cubic Ag3 Al4 O12 Tl1 (Im3̄, No. 204); r2SCAN meta-GGA; magnetic moment 0.00 μB per formula unit
cubic Bi1 O3 Ru1 (Pm3̄m, No. 221); PW91 (remark: another spin order may be lower); magnetic moment 0.96 μB per formula unit
Li3NiO2 (P42/mnm); HSE06 hybrid DFT (remark: another spin order may be lower); magnetic moment 1.00 μB per formula unit
tetragonal Ge2 Si1 Sn1 (I4̄2d, No. 122); r2SCAN+rVV10; magnetic moment 0.00 μB per formula unit
rhombohedral Fe1 O3 Sb1 (R3c, No. 161); LDA+U; magnetic moment 0.00 μB per formula unit
tetragonal Ba2 Co1 Hg1 O4 (P4/mmm, No. 123); DFT (PBEsol) (remark: another spin order may be lower); magnetic moment 1.87 μB per formula unit
hexagonal Ag1 Ba5 Sb3 (P6₃/mcm, No. 193); r2SCAN meta-GGA; magnetic moment 0.00 μB per formula unit
Ni12H (P-3m1); r2SCAN meta-GGA; magnetic moment 8.44 μB per formula unit
tetragonal manganese(II) hexafluoroarsenate (Mn(AsF₆)₂) (I4̄2d, No. 122); r2SCAN+U; magnetic moment 0.00 μB per formula unit
orthorhombic As4 Ga1 In1 V2 (Amm2, No. 38); HSE06 hybrid DFT (remark: another spin order may be lower); magnetic moment 4.0 μB per formula unit
Re2S2SeTe (P3m1); rVV10; magnetic moment 0.46 μB per formula unit
L12 FePd₃ (Pm3̄m, No. 221); vdW-DF2; magnetic moment 4.21 μB per formula unit
Ge3TeSe2 (P-3m1); r2SCAN+rVV10; magnetic moment 0.00 μB per formula unit
SrRuSi (P4/nmm); r2SCAN meta-GGA; magnetic moment 0.00 μB per formula unit
triclinic Ag1 Au1 Hg1 S2 (P1̄, No. 2); r2SCAN+rVV10; magnetic moment 0.00 μB per formula unit
CaTi3N4 (P63/mmc); r2SCAN meta-GGA; magnetic moment 0.00 μB per formula unit